Calculated properties

BaMn2O9P2 (No. 5) by r²SCAN+U => highest phonon frequency 1155 cm-1, highest longitudinal phonon frequency at gamma 1155 cm-1, mean phonon frequency 453 cm-1, Debye temperature of the mean phonon frequency 870 K, widest phonon gap 232 cm-1, zero point energy 84.3 meV/atom
PdCuTeO6 (No. 15) by DFT (r2SCAN) => highest phonon frequency 684 cm-1, highest longitudinal phonon frequency at gamma 682 cm-1, mean phonon frequency 393 cm-1, Debye temperature of the mean phonon frequency 754 K, widest phonon gap 109 cm-1, zero point energy 73.1 meV/atom
Sr2InF7 (P21/c) by DFT (r2SCAN) => highest phonon frequency 481 cm-1, highest longitudinal phonon frequency at gamma 481 cm-1, mean phonon frequency 240 cm-1, Debye temperature of the mean phonon frequency 460 K, widest phonon gap 0 cm-1, zero point energy 44.6 meV/atom
FeCa2N2 (No. 12) by DFT (r2SCAN) => highest phonon frequency 681 cm-1, highest longitudinal phonon frequency at gamma 681 cm-1, mean phonon frequency 307 cm-1, Debye temperature of the mean phonon frequency 589 K, widest phonon gap 75 cm-1, zero point energy 57.1 meV/atom